Calculated properties

According to r²SCAN, Os2Si2U in I4/mmm has a volume-normalized absorption cross section of a small nanosphere in water (400–700 nm) of 13 μm²/μm³ and a volume-normalized absorption cross section of a small nanosphere in water (700–1350 nm) of 5.9 μm²/μm³.
At the r²SCAN level, LaRh2Si in Cmcm shows a volume-normalized absorption cross section of a small nanosphere in water (400–700 nm) of 14 μm²/μm³ and a volume-normalized absorption cross section of a small nanosphere in water (700–1350 nm) of 4.6 μm²/μm³.
According to r²SCAN, In2Hf3S6 in C2/m has a volume-normalized absorption cross section of a small nanosphere in water (400–700 nm) of 11 μm²/μm³ and a volume-normalized absorption cross section of a small nanosphere in water (700–1350 nm) of 12 μm²/μm³.
According to r²SCAN, Ca4IrPd in C2/c has a volume-normalized absorption cross section of a small nanosphere in water (400–700 nm) of 29 μm²/μm³ and a volume-normalized absorption cross section of a small nanosphere in water (700–1350 nm) of 7.8 μm²/μm³.
At the r²SCAN level, Al7CaCu5 in Imm2 shows a volume-normalized absorption cross section of a small nanosphere in water (400–700 nm) of 9.6 μm²/μm³ and a volume-normalized absorption cross section of a small nanosphere in water (700–1350 nm) of 4.1 μm²/μm³.
According to r²SCAN, Ge4Mg7Sr3 in C2/m has a volume-normalized absorption cross section of a small nanosphere in water (400–700 nm) of 12 μm²/μm³ and a volume-normalized absorption cross section of a small nanosphere in water (700–1350 nm) of 4.5 μm²/μm³.
According to r²SCAN, Al6GaRu5 in Immm has a volume-normalized absorption cross section of a small nanosphere in water (400–700 nm) of 16 μm²/μm³ and a volume-normalized absorption cross section of a small nanosphere in water (700–1350 nm) of 4.7 μm²/μm³.
At the r²SCAN level, Mg14NiZn in P-6m2 shows a volume-normalized absorption cross section of a small nanosphere in water (400–700 nm) of 5.8 μm²/μm³ and a volume-normalized absorption cross section of a small nanosphere in water (700–1350 nm) of 1.8 μm²/μm³.
At the r²SCAN level, CuIrZr in Cmcm shows a volume-normalized absorption cross section of a small nanosphere in water (400–700 nm) of 14 μm²/μm³ and a volume-normalized absorption cross section of a small nanosphere in water (700–1350 nm) of 5.3 μm²/μm³.
According to r2SCAN+rVV10, GeHgSb2 in I-42d has a volume-normalized absorption cross section of a small nanosphere in water (400–700 nm) of 11 μm²/μm³ and a volume-normalized absorption cross section of a small nanosphere in water (700–1350 nm) of 4.9 μm²/μm³.
At the r²SCAN level, PrCuGe2 in Cmcm shows a volume-normalized absorption cross section of a small nanosphere in water (400–700 nm) of 15 μm²/μm³ and a volume-normalized absorption cross section of a small nanosphere in water (700–1350 nm) of 4.2 μm²/μm³.
At the r²SCAN level, Sr3Pd2Au2Sn4 in Immm shows a volume-normalized absorption cross section of a small nanosphere in water (400–700 nm) of 26 μm²/μm³ and a volume-normalized absorption cross section of a small nanosphere in water (700–1350 nm) of 9.5 μm²/μm³.
According to r²SCAN, AlHf2NZr in Cmcm has a volume-normalized absorption cross section of a small nanosphere in water (400–700 nm) of 16 μm²/μm³ and a volume-normalized absorption cross section of a small nanosphere in water (700–1350 nm) of 6.7 μm²/μm³.
At the r²SCAN level, Ag9Au2Zn in P4/mmm shows a volume-normalized absorption cross section of a small nanosphere in water (400–700 nm) of 41 μm²/μm³ and a volume-normalized absorption cross section of a small nanosphere in water (700–1350 nm) of 0.64 μm²/μm³.
According to r2SCAN+rVV10, HoInTe2 in R-3m has a volume-normalized absorption cross section of a small nanosphere in water (400–700 nm) of 3.4 μm²/μm³ and a volume-normalized absorption cross section of a small nanosphere in water (700–1350 nm) of 0.14 μm²/μm³.
At the r²SCAN level, SrCaLa2Rh in P4/mmm shows a volume-normalized absorption cross section of a small nanosphere in water (400–700 nm) of 28 μm²/μm³ and a volume-normalized absorption cross section of a small nanosphere in water (700–1350 nm) of 7.4 μm²/μm³.